DFT (r2SCAN) run on PbAlSrH (P3m1, no. 156) finished: density = 5.80 g/cm³, energy above competing phases = -10 meV/atom, cohesive energy = 3.10 eV/atom
PET-OMAD-S (machine-learned potential) run on TiZrN2 (R-3m, no. 166) (remark: without LO-TO splitting) finished: highest zone-center phonon = 536 cm-1